formula & symmetry & method & remark & net moment per formula unit [μB] \\
\hline
WCrSi2C4 & P3m1 & DFT-PBEsol & another spin order may be lower & 0.90 \\
In4MoS2 & P3m1 & r2SCAN+rVV10 & - & 0.00 \\
In2Se2SnTe2 & P-3m1 & r2SCAN+rVV10 & - & 0.00 \\
HfTa2TiO8 & Cmmm & DFT (r2SCAN) & another spin order may be lower & 1.79 \\
thallium(I) fluoride & Pbcm & vdW-DF-cx & - & 0.00 \\
Cr3NiSb4 & P-3m1 & DFT (r2SCAN) & - & 4.4 \\
IrPt2Sc2Zr3 & Cmcm & DFT (r2SCAN) & - & 0.00 \\
Mn3Ir & Pm-3m & optB88-vdW & doubtful & 0.70 \\
AlCoGa4 & I4/mcm & DFT (r2SCAN) & - & 0.00 \\
Ga2Sc2Ta & I41/amd & DFT-PBE & - & 0.00 \\
CdMgSn & F-43m & DFT (r2SCAN) & - & 0.00 \\
Ag4CaLi2 & I4/mmm & DFT (r2SCAN) & - & 0.00 \\